r2SCAN gives orthorhombic LaY2Ge4 [Immm, orthorhombic] an electron occupation of the 5d subshell per lanthanum atom of 2.2, an occupied La 5d band centre relative to EF of -2.41 eV, an electron occupation of the 4f subshell per lanthanum atom of 0.2, an occupied La 4f band centre relative to EF of -1.51 eV, an electron occupation of the 4d subshell per yttrium atom of 2.1 and an occupied Y 4d band centre relative to EF of -2.22 eV. HSE06+BSE predicts that 2H-silicon carbide [P6_3mc, hexagonal] (+2.4% (11-20) biaxial strain) has a refractive index at 589 nm including excitonic effects of 2.745. Experimentally, unstrained SiC (2H, P63mc) has a refractive index of 2.6686 (at 500 nm). r2SCAN+rVV10 and r2SCAN gives hexagonal SrAs [P-62m, hexagonal] an elastic constant C11 of 79.7 GPa, an elastic constant C12 of 32.3 GPa, an elastic constant C13 of 25.0 GPa, an elastic constant C33 of 79.4 GPa and an elastic constant C44 of 30.5 GPa. r2SCAN+rVV10 predicts that RbCdBr3 [Pnma] (at 300 K) has an a-axis lattice thermal conductivity of 0.56 W/(m K), a LTC along the b-axis of 0.97 W/(m K) and a lattice thermal conductivity along [001] of 0.48 W/(m K). HSE06 + SOC predicts that electrons in Ga4SnSb2Se [I-42m] has a highest power factor normalised by the relaxation time at 300 K of 4.3 ×10¹⁰ W/(m K² s), a highest power factor normalised by the relaxation time at 600 K of 16 ×10¹⁰ W/(m K² s) and a highest power factor normalised by the relaxation time at 900 K of 35 ×10¹⁰ W/(m K² s). BEEF-vdW predicts that AuCrO2 [R-3m] (remark: not the ground state) has a formation energy per atom of -1.33 eV/atom. r2SCAN+U+rVV10 predicts that orthorhombic Rb2TiBr5 [Pmmm, orthorhombic] has a convex hull distance ΔE_hull of 34 meV atom⁻¹ and a volumetric mass density of 3.61 g/cc. r2SCAN gives orthorhombic SrMgSi [Pnma, orthorhombic] an energy offset between the first and second valence bands of 0.00 eV.